First-principles data

Q: What does r2SCAN give for Nb2FePtSn2 [I-42d]?
A: The largest longitudinal e is 2.00 C/m², the largest longitudinal d is 15.0 pC/N, the largest shear d is 34.6 pC/N, the size of hydrostatic d is 0.0 pC/N, the largest longitudinal g is 39.4 mV m/N and the largest thickness coupling k2 is 4.4 %.

Q: What does r2SCAN+rVV10 and r2SCAN give for tetragonal AlGaMgTe₄ [I4̄]?
A: The largest longitudinal e is 0.11 C/m², the largest longitudinal d is 2.3 pC/N, the largest shear d is 5.7 pC/N, the size of hydrostatic d is 0.0 pC/N, the largest longitudinal g is 27.5 mV m/N and the largest thickness coupling k2 is 0.2 %.